Computed values

Calculations on RuNiAgAl2 [I4mm] with optB86b-vdW yield a unit cell volume (10 atoms) of 136.9 Å³ and a volume per atom of 13.69 Å³. Calculations on S1 Se3 W2 [P-6m2, no. 187] with PET-MAD-S 1.6+D3(BJ) (machine-learned potential) yield a unit-cell volume of 240.1 Å³ and a number of formula units Z of 2.